First-principles data

compound, space group, system, theory, remark, result
Ce₃AgSiS₇, #173, -, r2SCAN meta-GGA, -, magnetic moment per atom 0.00 μB/atom
L12 FePd₃, -, +1.5% biaxial strain in the (110) plane, SevenNet-l3i5 (machine-learned potential), -, energy relative to the unstrained structure 6.220 meV atom⁻¹; direction-averaged in-plane stress σip (positive for tension) 4.488 GPa
Li4SrP2, R-3m, -, HSE06 with spin–orbit coupling, -, electrical conductivity per relaxation time σ/τ of the undoped material at 900 K 0.00046 ×10¹⁸ per Ω m s
rubidium scandium uranium telluride Rb₄Sc₃UTe₈, #166, -, r²SCAN+rVV10, -, V/N 35.0 Å³/atom
Be₂SnSiP₄, #82, -, r2SCAN meta-GGA, -, shear modulus 63 GPa; Young's modulus E 154 GPa
intermetallic Pt₂FeGa, #139, -, r2SCAN meta-GGA, -, bulk elastic modulus 210 GPa
InAtBr, Cm, -, r²SCAN+rVV10 shifted to the HSE06 gap, -, "E_onset (direct absorption, α = 1/μm) 3.07 eV; calculated onset energy in excess of the band gap Eg 0.36 eV; E_onset (direct absorption, α = 10/μm) 3.20 eV; linear absorption coefficient (direct transitions, 589 nm) 0.00 per μm; theoretical maximum power conversion efficiency of a 0.5 μm thick solar cell from direct absorption 3.2 %"
GaB₂N₂P, #119, +1.2% biaxial strain in the (001) plane, PET-OMat-S (machine-learned potential), -, frequency of the lowest Γ-point optical mode (negative values denote imaginary frequencies) 217.9 cm^-1
pyrite-type SiN₂(210) surface, -, "outermost layer a half-occupied layer of N, subsurface a half-occupied layer of Si, a half-occupied layer of N, a half-occupied layer of N, a half-occupied layer of Si, a half-occupied layer of N and N, from the bulk band edges", HSE06 hybrid DFT, -, surface electron affinity χ 0.37 eV
intermetallic Zr₃MoRh₂, #123, -, PBEsol+DMFT, -, calculated E_gap 0.00 eV
intermetallic RbK₃Cd₂Pb₂, #6, -, r²SCAN shifted to the HSE06 gap, -, "calculated onset energy in excess of the band gap Eg 0.28 eV; E_onset (direct absorption, α = 10/μm) 1.37 eV; linear absorption coefficient (direct transitions, 589 nm) 79 per μm; theoretical maximum power conversion efficiency of a 0.5 μm thick solar cell from direct absorption 3.2 %"
intermetallic YHfPt₄Ga₂, #187, -, r2SCAN meta-GGA, -, CIE L* 72; a* (CIELAB colour) 5; yellowness (b*) 6; chroma (C*ab) 8
intermetallic Ni₅Pt₆Zn, #65, -, r2SCAN meta-GGA, -, nickel 3d density of states at the Fermi energy per eV per nickel atom 1.12; platinum 5d density of states at the Fermi energy per eV per platinum atom 0.50; zinc 3d density of states at the Fermi energy per eV per zinc atom 0.015
P-4m2 InGaP2(100) [zincblende (110)] on C2/c Li3TaO4(001), -, -, r²SCAN+rVV10 with HSE06 band edges, -, valence band offset ΔEv (positive if lower in Li₃TaO₄) 2.86 eV; conduction band offset ΔEc (positive if lower in Li₃TaO₄) -1.52 eV
amorphous Si₀.₉₄Y₀.₀₆O₁.₉₇, -, -, r²SCAN with HSE06's shift, a learned potential made the glass, calculated Tauc band gap 6.844 eV; n (λ = 633 nm) 1.500
intermetallic PtAu₈Zn₂, #12, -, r2SCAN meta-GGA, -, ε2 at 0.5 eV excluding the intraband (Drude) term 67; ε2 at 0.75 eV excluding the intraband (Drude) term 35; ε2 at 1 eV excluding the intraband (Drude) term 22; ε2 at 1.25 eV excluding the intraband (Drude) term 13; ε2 at 1.5 eV excluding the intraband (Drude) term 9.4; ε2 at 2 eV excluding the intraband (Drude) term 9.3
beryllium telluride BeTe, #216, -2.25% uniaxial strain along [110], DFT (PBEsol), -, frequency of the lowest Γ-point optical mode (negative values denote imaginary frequencies) 475.5 cm^-1; mean phonon thermal conductivity κph at a temperature of 300 K 85.83 W/(m·K); average lattice thermal conductivity of the isotopically pure crystal at 300 K 168.4 W/(m·K)
intermetallic SrY₂Au₂, #127, -, r2SCAN meta-GGA, -, Y 4d electron count per atom (filled states) 2.1; barycentre of the filled part of the Y 4d band referenced to the Fermi energy -2.03 eV; Au 5d electron count per atom (filled states) 9.6; barycentre of the filled part of the Au 5d band referenced to the Fermi energy -5.01 eV
ordered In₀.₂₅Al₀.₇₅As, #215, "neutral missing aluminum atom, Al-rich", r2SCAN meta-GGA, -, defect formation energy (no ionic relaxation) 4.87 eV
BaCdOSe, #186, +0.75% biaxial strain in the (0001) plane, r2SCAN meta-GGA, -, frequency of the lowest Γ-point optical mode (negative values denote imaginary frequencies) 41.87 cm^-1; mean electronic dielectric constant ε∞ 4.952; directionally averaged long-wavelength refractive index 2.225; birefringence (ne − no) -0.226
Sc₄BBr₅, #12, -, r2SCAN meta-GGA, -, ρλ along the worst axis 476 ×10⁻¹⁶ Ω m²
Sr2PdMoO6, C2/m, -, r2SCAN meta-GGA, -, calculated minimum direct band gap 1.42 eV
copper magnesium vanadium oxide CuMg₂V₂O₈, #14, -, r²SCAN with spin–orbit coupling, -, spin-only saturation magnetization μ₀M_s 0.08 T
LiH₂I, #11, +0.75% biaxial strain in the (001) plane, HSE06+BSE, -, ground-state direct-exciton binding energy 1.171 eV; optical gap (lowest bright exciton) 4.606 eV; 589 nm refractive index with excitonic contributions included 2.010